Calculated properties

r2SCAN+U run on Mn₃OF₅ (space group C2/m, #12) finished: vibrational entropy at 50 K = 13.5 J/(mol K), vibrational entropy at 100 K = 54.9 J/(mol K), vibrational entropy at 200 K = 144.9 J/(mol K), vibrational entropy at 298 K = 216.0 J/(mol K), vibrational entropy at 600 K = 360.0 J/(mol K), vibrational entropy at 1000 K = 471.6 J/(mol K)